[PBEsol+DMFT] MnZn2N3 (space group Cmc21), (110) surface, 9.4 Å film (remark: not the ground state): largest long-lived d-shell local moment in the paramagnetic state = 2.123 Bohr magnetons, largest unscreened (instantaneous) d-shell local moment = 2.598 Bohr magnetons
[PBEsol+DMFT] Ba2PtNiS6 (space group Fm-3m), at 3 GPa: largest long-lived d-shell local moment in the paramagnetic state = 0.099 Bohr magnetons, largest unscreened (instantaneous) d-shell local moment = 1.052 Bohr magnetons, m*/m_band = 1.038
[PBEsol+DMFT] TaMn (space group Pm-3m, No. 221): largest long-lived d-shell local moment in the paramagnetic state = 0.059 Bohr magnetons, largest unscreened (instantaneous) d-shell local moment = 1.751 Bohr magnetons, m*/m_band = 1.167
[PBEsol+DMFT] NiCo6Ge (space group P-6m2, No. 187), (0001) biaxial strain, ε = -0.75%: largest long-lived d-shell local moment in the paramagnetic state = 0.623 Bohr magnetons, largest unscreened (instantaneous) d-shell local moment = 1.543 Bohr magnetons, m*/m_band = 2.010
[PBEsol+DMFT] GdCo9Si2 (space group I4_1/amd, No. 141), point defect Fe_Co (12-fold site), substituted fraction x = 1/18: largest long-lived d-shell local moment in the paramagnetic state = 1.846 Bohr magnetons, largest unscreened (instantaneous) d-shell local moment = 2.326 Bohr magnetons
[PBEsol+DMFT] MnFe2Si (space group Fm-3m, No. 225), (110) biaxial strain, ε = +0.8%: largest long-lived d-shell local moment in the paramagnetic state = 2.677 Bohr magnetons, largest unscreened (instantaneous) d-shell local moment = 3.021 Bohr magnetons
[PBEsol+DMFT] Sr3LaTa2Fe2O12 (space group P1, No. 1), point defect F_O (site 3 of 12), doped with 8.33% fluorine: largest long-lived d-shell local moment in the paramagnetic state = 3.836 Bohr magnetons, largest unscreened (instantaneous) d-shell local moment = 3.860 Bohr magnetons
[PBEsol+DMFT] Ni3Fe3Cu2 (space group Cmmm, No. 65): largest long-lived d-shell local moment in the paramagnetic state = 2.464 Bohr magnetons, largest unscreened (instantaneous) d-shell local moment = 2.697 Bohr magnetons
[PBEsol+DMFT] MgPd2O3 (space group C2/m, No. 12), cell parameters taken from MgNi2O3: largest long-lived d-shell local moment in the paramagnetic state = 1.419 Bohr magnetons, largest unscreened (instantaneous) d-shell local moment = 1.604 Bohr magnetons
[PBEsol+DMFT] NbAl6 (space group C2/m, No. 12), uniaxial strain ∥ [001]: +1.6%, transverse dimensions constant: largest long-lived d-shell local moment in the paramagnetic state = 0.086 Bohr magnetons, largest unscreened (instantaneous) d-shell local moment = 1.736 Bohr magnetons, m*/m_band = 1.038
[PBEsol+DMFT] Ta3Ni4 (space group I4/mmm, No. 139), uniaxial strain ε = -1% along [100]: largest long-lived d-shell local moment in the paramagnetic state = 0.044 Bohr magnetons, largest unscreened (instantaneous) d-shell local moment = 1.041 Bohr magnetons, m*/m_band = 1.134
[PBEsol+DMFT] Ti2CrZn (space group P4/mmm, No. 123): largest long-lived d-shell local moment in the paramagnetic state = 0.336 Bohr magnetons, largest unscreened (instantaneous) d-shell local moment = 1.964 Bohr magnetons, m*/m_band = 1.232
[PBEsol+DMFT] Nb3Al4 (space group I4/mmm, No. 139): largest long-lived d-shell local moment in the paramagnetic state = 0.221 Bohr magnetons, largest unscreened (instantaneous) d-shell local moment = 1.746 Bohr magnetons, m*/m_band = 1.106
[PBEsol+DMFT] SrCr2O5 (space group P2_1/m, No. 11): largest long-lived d-shell local moment in the paramagnetic state = 1.914 Bohr magnetons, largest unscreened (instantaneous) d-shell local moment = 2.288 Bohr magnetons
[PBEsol+DMFT] ErTi2Ga4 (space group I4/mmm, No. 139), (001) biaxial strain, ε = +0.5%: largest long-lived d-shell local moment in the paramagnetic state = 0.272 Bohr magnetons, largest unscreened (instantaneous) d-shell local moment = 1.657 Bohr magnetons, m*/m_band = 1.185
[PBEsol+DMFT] Y3NiCu2Al3 (space group P31m, No. 157): largest long-lived d-shell local moment in the paramagnetic state = 0.048 Bohr magnetons, largest unscreened (instantaneous) d-shell local moment = 0.991 Bohr magnetons
[PBEsol+DMFT] CaYNi2As2 (space group P-3m1), Sb substituting for As, 25% Sb: largest long-lived d-shell local moment in the paramagnetic state = 0.091 Bohr magnetons, largest unscreened (instantaneous) d-shell local moment = 0.957 Bohr magnetons
[PBEsol+DMFT] Y2TiNiSi2 (space group P-4m2, No. 115): largest long-lived d-shell local moment in the paramagnetic state = 0.238 Bohr magnetons, largest unscreened (instantaneous) d-shell local moment = 1.639 Bohr magnetons, m*/m_band = 1.106
[PBEsol+DMFT] Na2LiRhH6 (space group P-3m1, No. 164): largest long-lived d-shell local moment in the paramagnetic state = 0.028 Bohr magnetons, largest unscreened (instantaneous) d-shell local moment = 1.023 Bohr magnetons
[PBEsol+DMFT] Ti2FeIr2PdZnGa (space group I212121): largest long-lived d-shell local moment in the paramagnetic state = 0.421 Bohr magnetons, largest unscreened (instantaneous) d-shell local moment = 1.750 Bohr magnetons, m*/m_band = 1.412
[PBEsol+DMFT] Rb2LiCrI6 (space group P-3m1), -1.5% biaxial strain in the (0001) plane: largest long-lived d-shell local moment in the paramagnetic state = 3.328 Bohr magnetons, largest unscreened (instantaneous) d-shell local moment = 3.514 Bohr magnetons
[PBEsol+DMFT] MnSnF6 (space group R-3, No. 148) (remark: not the ground state): largest long-lived d-shell local moment in the paramagnetic state = 4.914 Bohr magnetons, largest unscreened (instantaneous) d-shell local moment = 4.923 Bohr magnetons
[PBEsol+DMFT] MoP (space group P-6m2): largest long-lived d-shell local moment in the paramagnetic state = 0.051 Bohr magnetons, largest unscreened (instantaneous) d-shell local moment = 1.716 Bohr magnetons, m*/m_band = 1.088
[PBEsol+DMFT] CrCoPt6 (space group P4mm), -1% biaxial strain in the (001) plane: largest long-lived d-shell local moment in the paramagnetic state = 3.316 Bohr magnetons, largest unscreened (instantaneous) d-shell local moment = 3.615 Bohr magnetons
[PBEsol+DMFT] Ta3NbAs4Se4 (space group C2, No. 5): largest long-lived d-shell local moment in the paramagnetic state = 0.106 Bohr magnetons, largest unscreened (instantaneous) d-shell local moment = 1.688 Bohr magnetons, m*/m_band = 1.026
[PBEsol+DMFT] Ti2GeAs3 (space group P-4m2, No. 115): largest long-lived d-shell local moment in the paramagnetic state = 0.073 Bohr magnetons, largest unscreened (instantaneous) d-shell local moment = 1.601 Bohr magnetons, m*/m_band = 1.087
[PBEsol+DMFT] BaNiZnF6 (space group P312, No. 149): largest long-lived d-shell local moment in the paramagnetic state = 1.934 Bohr magnetons, largest unscreened (instantaneous) d-shell local moment = 1.951 Bohr magnetons
[PBEsol+DMFT] NaSrRhF6 (space group P312), +0.8% biaxial strain in the (0001) plane: largest long-lived d-shell local moment in the paramagnetic state = 0.025 Bohr magnetons, largest unscreened (instantaneous) d-shell local moment = 0.780 Bohr magnetons